- amorphous C₈₉H₁₁ (density 2.505 g/cm³): r2SCAN+rVV10 (remark: a learned potential made the glass; this method failed its lab check; its conductivities tend to be low) κ_AF at room temperature 1.88 W/(m·K), thermal diffusivity (300 K) 0.995 mm²/s
- amorphous As24Sb7Se69: r2SCAN+rVV10 (remark: a learned potential made the glass; this method failed its lab check; its conductivities tend to be low) κ_AF at room temperature 0.141 W/(m·K), thermal diffusivity (300 K) 0.106 mm²/s
- amorphous La53Ti35Y12 oxide: r2SCAN+rVV10 (remark: a learned potential made the glass; this method failed its lab check; its conductivities tend to be low) κ_AF at room temperature 0.773 W/(m·K), thermal diffusivity (300 K) 0.344 mm²/s
- amorphous 82SiO₂–10GeO₂–8CaO (mol%): r2SCAN+rVV10 (remark: a learned potential made the glass; the cells have voids; this method failed its lab check; its conductivities tend to be low) κ_AF at room temperature 0.856 W/(m·K), thermal diffusivity (300 K) 0.499 mm²/s
- amorphous Ge₂₈Ga₁₇Se₅₅: r2SCAN+rVV10 (remark: a learned potential made the glass; this method failed its lab check; its conductivities tend to be low) κ_AF at room temperature 0.216 W/(m·K), thermal diffusivity (300 K) 0.145 mm²/s
- amorphous 40.7SnO₂–19.8Ga₂O₃–39.5ZnO (mol%): r2SCAN+rVV10 (remark: a learned potential made the glass; this method failed its lab check; its conductivities tend to be low) κ_AF at room temperature 0.819 W/(m·K), thermal diffusivity (300 K) 0.314 mm²/s
- amorphous As₄₅S₅₅: r2SCAN+rVV10 (remark: a learned potential made the glass; this method failed its lab check; its conductivities tend to be low) κ_AF at room temperature 0.182 W/(m·K), thermal diffusivity (300 K) 0.128 mm²/s
- amorphous 55In₂O₃–24.8WO₃–20.2MgO (mol%): r2SCAN+rVV10 (remark: a learned potential made the glass; this method failed its lab check; its conductivities tend to be low) κ_AF at room temperature 0.720 W/(m·K), thermal diffusivity (300 K) 0.294 mm²/s
- amorphous Si₅₇N₄₃ (density 2.510 g/cm³): r2SCAN+rVV10 (remark: a learned potential made the glass; this method failed its lab check; its conductivities tend to be low) κ_AF at room temperature 0.959 W/(m·K), thermal diffusivity (300 K) 0.533 mm²/s
- amorphous In82Mg18 oxide: r2SCAN+rVV10 (remark: a learned potential made the glass; this method failed its lab check; its conductivities tend to be low) κ_AF at room temperature 0.792 W/(m·K), thermal diffusivity (300 K) 0.313 mm²/s
- amorphous Ca40Al37Si23 oxide: r2SCAN+rVV10 (remark: a learned potential made the glass; this method failed its lab check; its conductivities tend to be low) κ_AF at room temperature 0.943 W/(m·K), thermal diffusivity (300 K) 0.432 mm²/s
- amorphous Hf₀.₇₆Si₀.₁₇Al₀.₀₇O₀.₇₈₆N₀.₇₈₆: r2SCAN+rVV10 (remark: a learned potential made the glass; this method failed its lab check; its conductivities tend to be low) κ_AF at room temperature 0.750 W/(m·K), thermal diffusivity (300 K) 0.315 mm²/s
- amorphous Sb₃₉Ge₂₂Se₃₉: r2SCAN+rVV10 (remark: a learned potential made the glass; this method failed its lab check; its conductivities tend to be low) κ_AF at room temperature 0.154 W/(m·K), thermal diffusivity (300 K) 0.115 mm²/s
- amorphous 50.3HfO₂–38SiO₂–6.1Al₂O₃–5.6Y₂O₃ (mol%): r2SCAN+rVV10 (remark: a learned potential made the glass; this method failed its lab check; its conductivities tend to be low) κ_AF at room temperature 0.694 W/(m·K), thermal diffusivity (300 K) 0.306 mm²/s
- amorphous 64.9TiO₂–27ZrO₂–8.1Al₂O₃ (mol%): r2SCAN+rVV10 (remark: a learned potential made the glass; this method failed its lab check; its conductivities tend to be low) κ_AF at room temperature 1.16 W/(m·K), thermal diffusivity (300 K) 0.441 mm²/s
- amorphous Si58Ba26Zr16 oxide: r2SCAN+rVV10 (remark: a learned potential made the glass; this method failed its lab check; its conductivities tend to be low) κ_AF at room temperature 0.552 W/(m·K), thermal diffusivity (300 K) 0.301 mm²/s
- amorphous 85.1SnO₂–6.4In₂O₃–8.5SiO₂ (mol%): r2SCAN+rVV10 (remark: a learned potential made the glass; this method failed its lab check; its conductivities tend to be low) κ_AF at room temperature 0.764 W/(m·K), thermal diffusivity (300 K) 0.318 mm²/s
- amorphous Ge₂₅As₁₅Te₆₀: r2SCAN+rVV10 (remark: a learned potential made the glass; this method failed its lab check; its conductivities tend to be low) κ_AF at room temperature 0.131 W/(m·K), thermal diffusivity (300 K) 0.108 mm²/s
- amorphous C58Si42 at 2.608 g/cm³: r2SCAN+rVV10 (remark: a learned potential made the glass; this method failed its lab check; its conductivities tend to be low) κ_AF at room temperature 1.22 W/(m·K), thermal diffusivity (300 K) 0.608 mm²/s
- amorphous 57.5TiO₂–27.6SiO₂–7.5La₂O₃–7.5Nb₂O₅ (mol%): r2SCAN+rVV10 (remark: a learned potential made the glass; this method failed its lab check; its conductivities tend to be low) κ_AF at room temperature 0.880 W/(m·K), thermal diffusivity (300 K) 0.383 mm²/s
- amorphous Nb62Bi38 oxide: r2SCAN+rVV10 (remark: a learned potential made the glass; this method failed its lab check; its conductivities tend to be low) κ_AF at room temperature 0.662 W/(m·K), thermal diffusivity (300 K) 0.310 mm²/s
- amorphous Zn56Si30Sn14 oxide: r2SCAN+rVV10 (remark: a learned potential made the glass; this method failed its lab check; its conductivities tend to be low) κ_AF at room temperature 0.691 W/(m·K), thermal diffusivity (300 K) 0.290 mm²/s
- amorphous 65.9ZrO₂–11.7Y₂O₃–22.3TiO₂ (mol%): r2SCAN+rVV10 (remark: a learned potential made the glass; this method failed its lab check; its conductivities tend to be low) κ_AF at room temperature 1.05 W/(m·K), thermal diffusivity (300 K) 0.411 mm²/s
- amorphous Ge₄₀Sb₁₄Te₄₆: r2SCAN+rVV10 (remark: a learned potential made the glass; this method failed its lab check; its conductivities tend to be low) κ_AF at room temperature 0.165 W/(m·K), thermal diffusivity (300 K) 0.128 mm²/s